HSE03 run on C₁₄H₂₀CuF₁₂N₂O₂ in P2/c, no. 13 finished: largest spin moment on one atom = 0.669 μB
r2SCAN run on MnAl₂ in P4/mmm, no. 123, magnetic configuration: parallel (remark: doubtful) finished: largest spin moment on one atom = 2.244 μB